Calculated properties

CdPbTeO₆ (P312) by PET-OMat-S (machine-learned potential) → modulus of rigidity (Hill average) 44.54 GPa, Hill Young's modulus E_H 115.5 GPa, elastic constant C11 178.0 GPa, elastic constant C12 81.29 GPa, elastic constant C13 59.66 GPa, elastic constant C33 118.3 GPa
Sc₆Pd₅In intermetallic (Immm) by DFT (r2SCAN) → L* 67, CIELAB a* (+ red, − green) 9, CIELAB b* 13, C* 16
Nb₂VPd₁₂ intermetallic (I4/m) by DFT (r2SCAN) → formation enthalpy -0.32 eV per atom
LiFe₆Ge₄ (lithium iron germanide) (R3̄m), u: 7.6, double counting: fixed, bands: r2scan, kelvin: 600 by r²SCAN+DMFT at 600 K with U = 7.6 eV and a fixed double counting → smaller of the magnetic-ion shares of the valence and conduction band edge states in DMFT, taken as 0 when no gap exists or a wide band sets it 0.00 %
Tl₂Zr(AsO₄)₂ (P3̄) by DFT (r2SCAN) → B 38.4 GPa
C12H8F3N3O (P-1) by r²SCAN+rVV10 → d_NN(H–N) 1.02 angstrom, d_NN(C–H) 1.08 angstrom, d_NN(C–O) 1.22 angstrom, d_NN(C–N) 1.33 angstrom, d_NN(C–F) 1.34 angstrom, closest C–C contact distance 1.39 angstrom
Na₂PbPuCl₈ (sodium lead plutonium chloride) (P2/m) by r²SCAN+rVV10 → on-site magnetic moment m_Pu 3.88 μB
Ba₂P (barium phosphide) (Fm3̄m) by PET-OMat-S (machine-learned potential) → lowest zone-center optical phonon frequency (negative if imaginary) 79.07 cm⁻¹